Calculated properties

According to HSE06 + spin-orbit coupling, holes in Ge4SeS3 (Pm) has a thermoelectric power at 600 K and a carrier density of 1e+18 cm⁻³ of 626 μV K⁻¹, a thermoelectric power at 600 K and a carrier density of 1e+19 cm⁻³ of 430 μV K⁻¹, a thermoelectric power at 600 K and a carrier density of 1e+20 cm⁻³ of 245 μV K⁻¹ and a thermoelectric power at 600 K and a carrier density of 1e+21 cm⁻³ of 104 μV K⁻¹.
At the r2SCAN+rVV10 level, rhombohedral RbNdSe2(10-14) covered by tetragonal MoO2(100) shows a shortest interfacial contact distance of 2.43 Å and an interfacial dipole of 1.54 eV.
According to HSE06 hybrid DFT, SnH5C2PO3 (#9) has a calculated direct band gap of 5.14 eV, a calculated fundamental gap including spin–orbit effects of 5.05 eV and a calculated lowest direct bandgap including spin-orbit interaction of 5.12 eV.
According to r2SCAN meta-GGA, NiPdGe (Pnma) has a volume of 13.4 Å³ per atom.
At the r2SCAN meta-GGA level, Zr3Sc5N8 (#166) shows a modulus of elasticity in shear of 173 GPa and an E-modulus of 416 GPa.
At the rVV10 level, MgGeO2 (#186) (remark: doubtful) shows an electron effective mass of 0.58 mₑ.
According to r2SCAN meta-GGA, TaRu2In (Fm-3m) has a volume of 15.8 Å³ per atom.
At the r2SCAN+rVV10 with HSE06 band edges level, Ge-site N (N_Ge) in Ga4GeSb2Te (#121) shows a transition level ε(+1/0) measured from the VBM of 0.72 eV and a transition level ε(+1/0) measured down from the CBM of 0.19 eV.